According to MS2, Ca2TiSnO6 [Fm-3m] (remark: doubtful) has an electron effective mass of 2.34 mₑ.

At the DFT-PBEsol level, RbK2Cu3P2 [R-3m, no. 166] (remark: doubtful) shows an electron effective mass of 0.39 mₑ.

At the DFT (r2SCAN) level, ordered Hg0.5Zn0.5Se0.25Te0.75 [P-4m2, no. 115] (remark: doubtful: the gap is so narrow that the bands may be inverted) shows an electron effective mass of 0.03 mₑ.

At the DFT (r2SCAN) level, Na4ZnAs2 [R-3m, no. 166] shows an electron effective mass of 0.19 mₑ.

According to DFT-PBEsol, KFeSe2 [C2/c] (+1.5% biaxial strain in the (001) plane) (remark: doubtful) has an electron effective mass of 2.22 mₑ.

At the r2SCAN+rVV10 level, Cs3Cd2Br5Cl2 [I4/mmm, no. 139] shows an electron effective mass of 0.42 mₑ.

According to DFT-PBEsol, ordered Mg0.25Cd0.25Zn0.25Hg0.25Te [Pmm2, no. 25] (+1% uniaxial strain along [010]) has an electron effective mass of 0.07 mₑ.

At the r2SCAN+U level, SnVO4 [I41md] shows an electron effective mass of 4.60 mₑ.

According to r2SCAN+rVV10, Fr3Ca2Cl7 [I4/mmm, no. 139] has an electron effective mass of 0.43 mₑ.

According to r2SCAN+rVV10, Dy2CBrCl [P3m1, no. 156] has an electron effective mass of 0.48 mₑ.

At the PBEsol+D3(BJ) level, ordered In0.25Al0.5Ga0.25As0.5Sb0.5 [Cm, no. 8] shows an electron effective mass of 0.06 mₑ.

According to GLLB-SC, NaNbWO6 [P-42_1m, no. 113] (-1% biaxial strain in the (001) plane) (remark: doubtful) has an electron effective mass of 1.18 mₑ.